DFT results

RbNaHgF₆ in P312 by r2SCAN+SOC → volume of the unit cell (9 atoms) 174.0 Å³
Bi₂RuAlO₆ in R3̄ by DFT (PBEsol) → volume of the unit cell (hexagonal axes) 344.0 Å³, number of formula units Z 3
Pb₅ZnSeTe₅ in P3m1 by PET-OMAD-S (machine-learned potential) → volume of the unit cell (12 atoms) 368.0 Å³, volume per atom 30.67 Å³
Ru₃WO₈ in Immm by r2SCAN meta-GGA → volume of the unit cell 257.5 Å³, number of atoms in the cell 24
GdScCu₄ in Pmma by DFT (PBEsol) → volume of the unit cell 194.3 Å³, number of atoms in the cell 12, volume per atom 16.19 Å³
Cu₄MoO₅ in I4̄ by r2SCAN meta-GGA → volume of the unit cell (20 atoms) 272.0 Å³
Cr₃Se₄ in R3̄ by MACE-MPA-0 (machine-learned potential) → volume of the unit cell (hexagonal axes) 862.0 Å³, number of formula units Z 6
Pd₃S in Cmcm by DFT (PBEsol) → volume of the unit cell (Z = 4) 242.5 Å³
Na₂MgSnSe₄ in I4̄ by DFT (PBEsol) → volume of the unit cell 458.6 Å³, number of atoms in the cell 16
NaTaF₆ in R3̄ by r2SCAN+rVV10 → volume of the unit cell (hexagonal axes) 344.2 Å³, number of atoms in the cell 24, volume per atom 14.34 Å³
WSnF₅ in C2/c by DFT (PBEsol) → volume of the unit cell (28 atoms) 423.6 Å³
Ba₃Er₂O₆ in C2/m by HSE06 hybrid DFT → volume of the unit cell 407.4 Å³, number of formula units Z 2
SnIBr₂ in C2/m by MACE-MPA-0+D3(BJ) (machine-learned potential) → volume of the unit cell 684.0 Å³, number of formula units Z 4
Ga5N3O3 in Pmm2 by DFT-LDA → volume of the unit cell (Z = 1) 132.1 Å³
InSn₂Te in P3̄m1 by r2SCAN+rVV10 → volume of the unit cell 285.4 Å³, number of formula units Z 2
P in R3̄m by r2SCAN+D3(BJ) → volume of the unit cell (hexagonal axes) 615.3 Å³, number of atoms in the cell 24, volume per atom 25.64 Å³